formula  symmetry  theory  remark  result
monoclinic ordered HgGa₀.₅Al₀.₅Cl₂  Cm  GGA-PBEsol  -  lowest zone-center optical phonon frequency (negative if imaginary) 20.44 cm⁻¹; direction-averaged optical dielectric constant 6.214; polarization-averaged long-wavelength refractive index 2.493
trigonal LaAlN₂(01-11) surface  P3₁21  r²SCAN  may be polar  surface energy γ 1.8 J/m2